Computed values

According to r²SCAN+rVV10, I4/mcm Fe2B(001) on Fd-3m C(100) (remark: this method failed a lab check: work of separation) has a work of separation per unit area of 4.05 J/m^2.